Simulation summary

[DFT-r2SCAN] LaNi2Sn2 (space group P21/m): magnetic moment = 0.00 μB/atom
[DFT-PBE] BeIrHf (space group Pnma, #62): magnetic moment = 0.00 μB/atom